DFT results

W3MoO12 in P4/mmm (-2% biaxial strain in the (110) plane) was studied in DFT (LDA), where its energy relative to the unstrained cell equals 16.83 meV/atom and its mean in-plane stress, positive in tension equals -9.914 GPa.
Within rigid-ion Morse (force field), MgZnO₂ in R3m, rhombohedral (+1.5% biaxial strain in the (0001) plane, other dimensions held) is found to have an energy relative to the unstrained cell of 5.031 meV/atom and a mean in-plane stress, positive in tension of 4.371 GPa.
3C-SiC (+2% biaxial strain in the (110) plane) was studied in SevenNet-l3i5 (machine-learned potential), where its energy relative to the unstrained cell equals 11.47 meV/atom and its mean in-plane stress, positive in tension equals 8.579 GPa.
zinc-blende CdS in F-43m (-3.6% biaxial strain in the (001) plane) was studied in Stillinger-Weber (force field), where its energy relative to the unstrained cell equals 25.83 meV/atom and its mean in-plane stress, positive in tension equals -4.850 GPa.
Within GFN1-xTB (tight binding), cubic BN (-1.5% uniaxial strain along [110]) is found to have an energy relative to the unstrained cell of 3.648 meV/atom and a uniaxial stress, positive in tension of -13.38 GPa.
Within Tersoff (force field), 2H-SiGe (+2.4% biaxial strain in the (0001) plane) is found to have an energy relative to the unstrained cell of 14.72 meV/atom and a mean in-plane stress, positive in tension of 4.451 GPa.
zinc-blende GaAs (-4.5% biaxial strain in the (001) plane) was studied in MS2, where its energy relative to the unstrained cell equals 37.65 meV/atom and its mean in-plane stress, positive in tension equals -7.030 GPa.
beta1-Cu₃Al (+0.8% biaxial strain in the (001) plane) was studied in EAM (force field), where its energy relative to the unstrained cell equals 1.532 meV/atom and its mean in-plane stress, positive in tension equals 2.720 GPa.
NaCl-type CaSe (-3% biaxial strain in the (001) plane, other dimensions held) was studied in PET-MAD-S 1.6 (machine-learned potential), where its energy relative to the unstrained cell equals 21.51 meV/atom and its mean in-plane stress, positive in tension equals -4.737 GPa.
Within bond-order (force field), zinc-blende CdTe (-0.5% biaxial strain in the (001) plane) is found to have an energy relative to the unstrained cell of 0.257 meV/atom and a mean in-plane stress, positive in tension of -0.243 GPa.
Within PET-MAD-S 1.6 (machine-learned potential), B1 ScS (+2.25% uniaxial strain along [110]) is found to have an energy relative to the unstrained cell of 3.372 meV/atom and a uniaxial stress, positive in tension of 2.621 GPa.
Within PET-OMAD-S (machine-learned potential), SiO₂ in P2₁2₁2₁, orthorhombic (+1.5% biaxial strain in the (100) plane, other dimensions held) is found to have an energy relative to the unstrained cell of 1.060 meV/atom and a mean in-plane stress, positive in tension of 0.715 GPa.
Within GFN1-xTB (tight binding), tetragonal PtS (+3% uniaxial strain along [001]) (remark: doubtful: it relaxed to a cell whose proportions differ from the given one's by over 8%) is found to have an energy relative to the unstrained cell of 4.303 meV/atom and a uniaxial stress, positive in tension of 2.314 GPa.
Within PET-OMat-S (machine-learned potential), GeSi₃ in P3m1, trigonal (-3% biaxial strain in the (0001) plane) is found to have an energy relative to the unstrained cell of 24.96 meV/atom and a mean in-plane stress, positive in tension of -6.537 GPa.
wurtzite GaN in P6₃mc, hexagonal (-3% biaxial strain in the (0001) plane, other dimensions held) was studied in SevenNet-0 (machine-learned potential), where its energy relative to the unstrained cell equals 31.60 meV/atom and its mean in-plane stress, positive in tension equals -15.30 GPa.
Within MACE-MPA-0 (machine-learned potential), sphalerite (ZnS) (+0.75% uniaxial strain along [111]) is found to have an energy relative to the unstrained cell of 0.406 meV/atom and a uniaxial stress, positive in tension of 0.857 GPa.
RbO₃Br in R3m, rhombohedral (-0.5% biaxial strain in the (0001) plane) was studied in DFT-PBEsol, where its energy relative to the unstrained cell equals 0.215 meV/atom and its mean in-plane stress, positive in tension equals -0.239 GPa.
Within DFT-r2SCAN, anti-La2O3-type Mg₃Sb₂ (-3% biaxial strain in the (0001) plane) is found to have an energy relative to the unstrained cell of 17.73 meV/atom and a mean in-plane stress, positive in tension of -3.794 GPa.
Within DFT-PBE, Cu2InGaSe4 in I-4 (-2% biaxial strain in the (001) plane) is found to have an energy relative to the unstrained cell of 4.410 meV/atom and a mean in-plane stress, positive in tension of -1.416 GPa.
Within DFT-PBE, YSc₂In₃N₆ in Cm, monoclinic (-1.2% biaxial strain in the (001) plane) is found to have an energy relative to the unstrained cell of 3.324 meV/atom and a mean in-plane stress, positive in tension of -3.589 GPa.
Ge₂Si₃ in R3m, rhombohedral (+3.6% shear strain between [11-20] and [0001]) was studied in DFT-PBE, where its energy relative to the unstrained cell equals 4.559 meV/atom and its shear stress equals 1.877 GPa.
zinc-blende BP in F4̄3m, cubic (-1.5% uniaxial strain along [110]) was studied in PBEsol+D3(BJ), where its energy relative to the unstrained cell equals 3.307 meV/atom and its uniaxial stress, positive in tension equals -6.145 GPa.
Within PET-OMat-S (machine-learned potential), orthorhombic V₂O₅ in Pmmn, orthorhombic (-0.5% biaxial strain in the (100) plane) (remark: doubtful: it relaxed to a cell whose proportions differ from the given one's by over 8%) is found to have an energy relative to the unstrained cell of 0.215 meV/atom and a mean in-plane stress, positive in tension of -0.462 GPa.
Within SevenNet-l3i5 (machine-learned potential), Zn₂HfSnO₆ in R3, rhombohedral (+3% shear strain between [0001] and [11-20]) is found to have an energy relative to the unstrained cell of 2.189 meV/atom and a shear stress of 1.981 GPa.